We ran r2SCAN+U on rhombohedral Ca$_3$FeRhO$_6$ (R$\bar{3}$c, #167) and found that its constant-volume specific heat capacity at 298 K is 0.588 kJ/(kg K).
When tetragonal Li$_4$NH (I4$_1$/a, #88) is calculated with DFT (r2SCAN), the constant-volume specific heat capacity at 298 K is 2.31 kJ/(kg K).